Calculated properties

intermetallic Zr2TaPd (space group P4/mmm) by DFT-r2SCAN => energy above hull 63 meV/atom, cohesive energy 6.17 eV/atom, states at Fermi level 0.79 per eV per atom, unenhanced Sommerfeld coefficient 7.48 mJ/(mol K²), density 10.07 g/cm³, formation energy with spin-orbit coupling -0.307 eV/atom
Fe3Ti(PO4)6 (space group R3) by r2SCAN+U => energy above hull 157 meV/atom, states at Fermi level 0.25 per eV per atom, unenhanced Sommerfeld coefficient 20.1 mJ/(mol K²), density 2.77 g/cm³